Simulation summary

## PbGeI4 (C2/m), sheet, 3 layers
r2SCAN+rVV10 results
mean nearest-neighbor separation: 3.060 Å
out-of-plane distance between the outermost atoms: 17.68 Å
mean spacing of neighbouring layers: 6.984 Å

## Sr2CuTeO6 (I4/m), at 300 K
DFT-r2SCAN results
lattice thermal conductivity along the a axis: 2.9 W/mK
lattice thermal conductivity along [010]: 2.9 W/mK
κL along c: 2.3 W/mK

## Ga11O15N (P1)
DFT-r2SCAN results
density: 6.07 g/cm³
ΔE vs. competing phases: 43 meV/atom
cohesive energy per atom: 4.85 eV/atom

## Y2FePt3Si4 (P-4m2)
WC results
density of electronic states g(E) within roughly 0.2 eV on either side of the Fermi level: 0.417 states/eV per atom